Computed values

Q: What does PET-OMAD-S (machine-learned potential) give for Mg5Sc3 (I4/mmm)?
A: The unit cell volume is 359.1 Å³ and the number of atoms in the cell is 16.

Q: What does PBE give for face-centered cubic elemental tin?
A: The unit cell volume is 112.0 Å³ and the number of atoms in the cell is 4.

Q: What does PET-OMat-S (machine-learned potential) give for CsNaSn$_{2}$Cl$_{6}$ (P4/mmm, no. 123)?
A: The unit cell volume is 350.0 Å³ and the number of formula units Z is 1.

Task: estimate the r2SCAN+rVV10 result for La$_{6}$SeCl$_{8}$ (R$\bar{3}$, no. 148).
Answer: unit cell volume (hexagonal axes, Z = 3) 1247 Å³